Calculated properties

With r2SCAN+rVV10, we obtain for BCuHg$_2$S$_4$ (I$\bar{4}$) a volume of the conventional unit cell of 303.4 Å³, a number of atoms in the cell of 16 and a volume per atom of 18.96 Å³.
With optB88-vdW, we obtain for InGaCdO4 (R3m) a volume of the conventional unit cell (hexagonal axes) of 280.3 Å³ and a number of atoms in the cell of 21.
With r2SCAN, we obtain for CCrMoTa (P6$_3$mc) a unit-cell volume (8 atoms) of 112.4 Å³.
With r2SCAN, we obtain for CaB2C2 (I4/mcm) a cell volume V of 425.2 Å³, a number of formula units Z of 8 and a volume per atom of 10.63 Å³.